Calculated properties

According to r2SCAN+rVV10, Li2HfCl6 (P-31c) has a volume per atom of 22.2 A^3/atom.

According to hybrid DFT (HSE06), monoclinic Ag1 Be2 F6 Rb1 (C2/c) has a computed band gap of 5.30 eV.

At the DFT (r2SCAN) level, monoclinic Pd3 Rh1 Zr4 (Pm) shows a NN Zr–Rh separation of 2.70 Å and a NN Zr–Pd separation of 2.76 Å.

According to revTPSS, monoclinic B1 Pd2 (C2/m) (remark: doubtful: it includes the strain energy of another functional's geometry) has an E_f of -0.21 eV/atom.

According to hybrid DFT (HSE06), hexagonal Cu2 Ta1 W1 (P-6m2) has a computed band gap of 0.00 eV.

At the DFT (r2SCAN) level, YCoSi2 (Cmcm) shows a magnetic moment per atom of 0.00 μ_B/atom.

According to DFT (r2SCAN), monoclinic O13 P3 Ti3 (P21/m) has a mass per unit volume of 2.99 g/cc, a formation energy ΔEcp relative to the most competing phases of 37 meV/atom and a cohesive energy of the solid of 6.01 eV/atom.

At the DFT (r2SCAN) level, ZnTiTeO6 (P-31c) shows a mean Zn on-site force constant of 77 N/m, a mean Ti on-site force constant of 343 N/m, a mean Te on-site force constant of 729 N/m and a mean O on-site force constant of 234 N/m.

According to DFT (r2SCAN), trigonal Bi1 O6 Ru1 Sb1 (P-31c) has an avg. spin mag. moment per Ru (own + induced) of 2 μ_B.

At the r2SCANh level, tetragonal O48 Pb16 Ti15 V1 (I4/mmm) shows a computed band gap of 2.09 eV.

According to r2SCAN+rVV10, orthorhombic Ca5 P3 (Pnma) has an E_f of -1.25 eV/atom.

According to DFT (r2SCAN), tetragonal Fe1 Pt2 Rh1 (I4/mmm) has a total DOS at the Fermi energy calculated with SOC of 0.62 per eV per atom and a cohesive energy per atom with spin-orbit coupling (SOC) of 5.27 eV/atom.

According to DFT (r2SCAN), orthorhombic Cu5 Ge1 Zn1 (Cmmm) has a Ge 4p orbital occupancy per atom of 3.5 and a band center ε_4p − EF of occupied Ge states of -3.90 eV.

According to BEEF-vdW, orthorhombic ordered Sn0.1Ge0.3Si0.6 (Imm2) ((100) in-plane biaxial strain of +3%, no out-of-plane cell relaxation) has a lowest zone-center optical phonon frequency (negative if imaginary) of 54.36 cm^-1.

At the DFT (r2SCAN) level, tetragonal Ca2 Ni3 Rh1 Sn4 (P-4m2) shows a mean Ca Bader volume of 14.3 Å3, a mean Ni Bader volume of 17.8 Å3, a mean Rh Bader volume of 22.6 Å3 and a mean Sn Bader volume of 23.8 Å3.

At the DFT (r2SCAN) level, La4CoAg (P21/m) shows a La 5d orbital occupancy per atom of 2.3, a band center ε_5d − EF of occupied La states of -1.32 eV, a La 4f orbital occupancy per atom of 0.1, a band center ε_4f − EF of occupied La states of -1.16 eV, a Co 3d orbital occupancy per atom of 7.9 and a band center ε_3d − EF of occupied Co states of -1.61 eV.

According to r2SCAN+rVV10, CuPtS2 (P2/m) has a volume per atom of 17.5 A^3/atom.

According to DFT (r2SCAN), tetragonal Cu1 H6 Ra1 Rh1 (I4/mcm) has a mass per unit volume of 5.11 g/cc, a formation energy ΔEcp relative to the most competing phases of 57 meV/atom and a cohesive energy of the solid of 3.05 eV/atom.

According to r2SCAN, with independent particles, cubic B1 Na2 Pd6 (Fm-3m) has a thin-film extinction coefficient (k) at λ = 365 nm of 2.31 and a film n at 365 nm of 1.50.

At the DFT (r2SCAN) level, Mg5Se4S (Immm) shows an average Mg Bader charge of 1.69 e, an average Se Bader charge of -1.69 e and an average S Bader charge of -1.73 e.

At the DFT (r2SCAN) level, tetragonal Ag1 In5 La1 (P4/mmm) shows a shear elastic modulus of 23.5 GPa, a tensile modulus of 61.9 GPa, a Poisson's ratio of 0.32, a mass per unit volume of 7.53 g/cc, a bulk modulus (K) of 55.8 GPa and a Ranganathan–Ostoja-Starzewski anisotropy index of 0.24.

At the DFT (r2SCAN) level, In7Bi (Fm-3m) (remark: elastically unstable) shows a stiffness coefficient c11 of 38.7 GPa, a stiffness coefficient c12 of 42.6 GPa and a stiffness coefficient c44 of 8.3 GPa.

At the DFT (r2SCAN) level, K2PdS2 (Immm) (at 600 K) shows a phononic part of the thermal conductivity for heat flow along the crystallographic a axis of 3.2 W/(m K), a κph ∥ b of 0.97 W/(m K) and a LTC along the c-axis of 0.92 W/(m K).

At the DFT (r2SCAN) level, orthorhombic Co1 La5 Si2 (Pbam) shows a volume-normalised absorption cross-section of a small spherical particle in water over 400–700 nm of 15 μm²/μm³ and a volume-normalised absorption cross-section of a small spherical particle in water over 700–1350 nm of 5.5 μm²/μm³.